DFT results

crystal	symmetry	method	result
Na5LiO2Se	P4/mmm, No. 123	DFT-r2SCAN	ab-plane effective electron mass 0.42 m_e; me* along c 0.39 m_e
NaSr2LaTi4O12	P-42m	DFT-r2SCAN	ab-plane effective electron mass 1.1 m_e; me* along c 0.53 m_e
AlSnTaO6	P-31c, No. 163	DFT-r2SCAN	ab-plane effective electron mass 0.73 m_e; me* along c 0.66 m_e
CaGa2I8	C2/m, No. 12	r2SCAN+rVV10	me* (⊥ bc) 0.39 m_e; me*[010] 0.78 m_e; me* along c 1.6 m_e
Rb2AgNp3S8	P1, No. 1	r2SCAN+rVV10	effective electron mass at 20° to the a* axis 1.8 m_e; electron effective mass at 18° from the b axis 7.5 m_e
SrMg(SO4)2	R-3, No. 148	DFT-r2SCAN	ab-plane effective electron mass 0.48 m_e; me* along c 0.53 m_e
PtN2S2	C2/m	r2SCAN+rVV10	effective mass of electrons along the crystallographic a axis 0.46 m_e; me*[010] 0.59 m_e; electron effective mass perpendicular to the ab plane 8.2 m_e
Sr3Ce3NpN8	R-3m, No. 166	DFT-r2SCAN	ab-plane effective electron mass 26 m_e; me* along c 22 m_e
MgBeSi2P4	I-4, No. 82	DFT-r2SCAN	ab-plane effective electron mass 0.32 m_e; me* along c 0.70 m_e
Zn2Ge3O8	C2/m, No. 12	DFT-r2SCAN	me*[010] 0.27 m_e; me* (2° from [001]) 0.28 m_e; effective electron mass at 2° to the a* axis 0.34 m_e
CeNpBr6	C2/m	r2SCAN+rVV10	effective electron mass m*e (∥ [101]) 3.9 m_e; effective electron mass m*e (∥ [10−1]) 32 m_e
MoO2(TeO3)	P21/c	r2SCAN+rVV10	effective electron mass m*e (∥ [101]) 1.7 m_e; conduction-band effective mass at 11° from [10−1] 3.1 m_e; me*[010] 9.1 m_e
Mn2(SO4)3	P21/c, No. 14	r2SCAN+U	electron effective mass at 10° from the normal to the ab plane 11 m_e; me*[010] 12 m_e; conduction-band effective mass at 10° from the a axis 34 m_e
NpPuBr5	P21/m, No. 11	r2SCAN+rVV10	me*[010] 2.6 m_e; effective electron mass at 5° to the a* axis 23 m_e; me* (5° from [001]) 47 m_e
Na3Ca2YbBiSb2	Amm2	r2SCAN+rVV10	effective mass of electrons along the crystallographic a axis 0.22 m_e; me*[010] 0.38 m_e; me* along c 0.40 m_e
Ba2CaOsN4	Pmmn, No. 59	DFT-r2SCAN	me*[010] 1.7 m_e; effective mass of electrons along the crystallographic a axis 4.0 m_e; me* along c 4.9 m_e